Computed values

r2SCAN+rVV10 run on BaAg2SbTe4 [I222] finished: mean Bader charge (Ag) = 0.13 e, mean Bader charge (Ba) = 1.43 e, mean Bader charge (Sb) = 0.56 e, mean Bader charge (Te) = -0.56 e
r2SCAN run on AuP2 [#15] finished: mean Bader charge (Au) = -0.05 e, mean Bader charge (P) = 0.03 e